First-principles data

With r²SCAN, we obtain for Ti3VC2 (space group Imma, no. 74) (remark: metallic, and in good metals electrons carry most of the heat) a Pugh's ductility index (B/G) of 1.62, a speed of sound (longitudinal) of 8.69 km/s, a transverse sound velocity of 5.06 km/s, an average sound speed v_avg of 5.61 km/s, a Debye temperature of 718 K and a minimum lattice thermal conductivity κ_min of 1.9 W/mK.
Calculations on Tl3ErTm2Te6 (space group C2/m, no. 12) with r2SCAN+rVV10 shifted to the HSE06 gap yield a refractive index at 589 nm for light polarized along a of 3.43, a n (E ∥ b, λ = 589 nm) of 3.43 and a refractive index along c* at a wavelength of 589 nm of 3.53.
With HSE, we obtain for Pr replacing Cu in nowackiite (Cu6Zn3As4S12) (9b site (0.05, 0.17, 0.68)) (remark: further charges may be stable; 4f levels left out) a trap level E_t − E_v (2+/0) of 0.27 eV and a trap depth E_c − E_t (2+/0) of 1.36 eV.
With r²SCAN, we obtain for FeBi2 (space group I4/mcm, no. 140) (↑↑↓↓) a magnetic moment of 0.00 μB/atom.
With r²SCAN, we obtain for HfNiRhAu (space group Pmmm, no. 47) an elastic tensor component C11 of 295 GPa, an elastic tensor component C12 of 162 GPa, an elastic tensor component C13 of 161 GPa, an elastic tensor component C22 of 310 GPa, an elastic tensor component C23 of 151 GPa and an elastic tensor component C33 of 301 GPa.
Calculations on USn2Se4 (space group Pbam) with r2SCAN+rVV10 yield a distance to the convex hull of 39 meV per atom, a cohesive energy (E_coh) of 4.28 eV atom⁻¹, a crystal density of 6.15 g cm⁻³ and an E_form (SOC) of -0.880 eV atom⁻¹.
With r2SCAN shifted to the HSE06 gap, we obtain for KAuO2 (potassium aurate(III)) (space group Pmmm, no. 47) a refractive index at 589 nm for light polarized along a of 2.37, a n (E ∥ b, λ = 589 nm) of 1.78 and a c-axis refractive index at 589 nm of 2.16.
With r2SCAN shifted to the HSE06 gap, we obtain for Na4MgGe2Se6 (space group C2, no. 5) a zero-frequency electronic refractive index of 2.31, a high-frequency dielectric constant ε_∞ of 5.32, a real refractive index (589 nm) of 2.46, an optical birefringence (λ → ∞) of 0.137, a 589 nm birefringence of 0.137 and a V-number of 9.8.
With r²SCAN, we obtain for MnHf3N3 (space group P4/nmm, no. 129) a modulus of rigidity of 148 GPa and a Young's modulus of elasticity of 366 GPa.
Calculations on TiSi3C4 (space group P3m1, no. 156) with RPA@r2SCAN yield an enthalpy of formation of -0.21 eV atom⁻¹.
Calculations on C30H32N2 (space group P-1, no. 2) with r2SCAN+rVV10 yield a nearest-neighbour C–H distance of 1.08 Å, a shortest C–C distance of 1.39 Å and a nearest-neighbour C–N distance of 1.46 Å.
With r²SCAN, we obtain for Ca4IrAg (space group C2/c, no. 15) an Ag-site V_zz of 3.17 ×10²¹ V/m² and an asymmetry parameter η of the Ag EFG tensor of 0.74.